Computed values

HSE06 predicts that RuK₂O₄ (Pnma, no. 62) has a theoretical energy band gap of 2.66 eV. r2SCAN with HSE06 band edges gives O vacancy in Mg5ZnO6 (C2/m) (site 8j at 0.25 0.17 0.25) (remark: further charges may be stable) a (2+/+) thermodynamic transition level above the valence band edge of 2.53 eV, a (2+/+) thermodynamic transition level below the conduction band edge of 2.97 eV, a (+/0) thermodynamic transition level above the valence band edge of 3.22 eV and a (+/0) thermodynamic transition level below the conduction band edge of 2.28 eV.